double perovskite LiPr2OsO6, Os-189 Mossbauer data | DFT-r2SCAN | δ(Os) relative to the ¹⁸⁹Ir source: -0.23 mm/s
Ca2ZnOsO6 [P21/c, No. 14], Os-189 Mossbauer data | DFT-r2SCAN | δ(Os) relative to the ¹⁸⁹Ir source: -0.91 mm/s
RbOs2O6 [Fd-3m, No. 227], Os-189 Mossbauer data | DFT-r2SCAN | δ(Os) relative to the ¹⁸⁹Ir source: -0.41 mm/s
Na2Hg2OsO6 [C2/m, No. 12], Os-189 Mossbauer data | DFT-r2SCAN | δ(Os) relative to the ¹⁸⁹Ir source: -0.94 mm/s
AcCrOsO6 [P312, No. 149], Os-189 Mossbauer data | DFT-r2SCAN | δ(Os) relative to the ¹⁸⁹Ir source: -0.75 mm/s
LiCa3OsO6 [R-3c, No. 167], Os-189 Mossbauer data | DFT-r2SCAN | δ(Os) relative to the ¹⁸⁹Ir source: -0.33 mm/s